## CrHfVO6 in No. 102
r²SCAN+U results
remark: has imaginary modes
most imaginary phonon frequency: -40 cm-1
highest phonon frequency: 804 cm-1

## Ba2La2NiW2O12 in R-3m
r²SCAN+U results
remark: has imaginary modes
most imaginary phonon frequency: -173 cm-1
highest phonon frequency: 862 cm-1
highest longitudinal phonon frequency at gamma: 858 cm-1

## AgTiSnS4 in No. 74
r²SCAN results
remark: has imaginary modes
most imaginary phonon frequency: -229 cm-1

## Ba3Sn2O7 in No. 65
r²SCAN+rVV10 results
remark: has imaginary modes
most imaginary phonon frequency: -43 cm-1
highest phonon frequency: 768 cm-1
highest longitudinal phonon frequency at gamma: 768 cm-1

## Ca3TaO6 in No. 12
r²SCAN results
remark: has imaginary modes
most imaginary phonon frequency: -226 cm-1

## Ag2AlSbTe4 in No. 82
r²SCAN+rVV10 results
remark: has imaginary modes
most imaginary phonon frequency: -24 cm-1
highest phonon frequency: 310 cm-1
highest longitudinal phonon frequency at gamma: 300 cm-1

## Ag3PdF6 in Fmmm
r²SCAN results
remark: has imaginary modes
most imaginary phonon frequency: -144 cm-1
highest phonon frequency: 612 cm-1
highest longitudinal phonon frequency at gamma: 612 cm-1

## β-dizinc pyrophosphate in No. 12
r²SCAN results
remark: has imaginary modes
most imaginary phonon frequency: -59 cm-1
highest phonon frequency: 1223 cm-1
highest longitudinal phonon frequency at gamma: 1220 cm-1

## Pr(HF)(BF4)2F in No. 11
r²SCAN results
remark: has imaginary modes
most imaginary phonon frequency: -21 cm-1
highest phonon frequency: 3341 cm-1
highest longitudinal phonon frequency at gamma: 3341 cm-1

## Ba3MnGe2O8 in No. 164
r²SCAN+U results
remark: has imaginary modes
most imaginary phonon frequency: -61 cm-1
highest phonon frequency: 874 cm-1
highest longitudinal phonon frequency at gamma: 870 cm-1

## AgSbSeS in No. 160
r²SCAN+rVV10 results
remark: has imaginary modes
most imaginary phonon frequency: -108 cm-1
highest phonon frequency: 251 cm-1
highest longitudinal phonon frequency at gamma: 250 cm-1

## Bi3CuO6 in No. 36
r²SCAN results
remark: has imaginary modes
most imaginary phonon frequency: -116 cm-1

## HfSnF6 in Fm-3m
r²SCAN results
remark: has imaginary modes
most imaginary phonon frequency: -73 cm-1
highest phonon frequency: 618 cm-1

## yttrium borohydride monoammoniate (Y(NH3)(BH4)3) in No. 36
r²SCAN+rVV10 results
remark: has imaginary modes
most imaginary phonon frequency: -77 cm-1
highest phonon frequency: 3531 cm-1
highest longitudinal phonon frequency at gamma: 3531 cm-1

## Sb4As2Se3 in No. 12
r²SCAN+rVV10 results
remark: has imaginary modes
most imaginary phonon frequency: -71 cm-1

## Ba3Bi2O8 in R-3m
r²SCAN results
remark: has imaginary modes
most imaginary phonon frequency: -84 cm-1
highest phonon frequency: 715 cm-1
highest longitudinal phonon frequency at gamma: 714 cm-1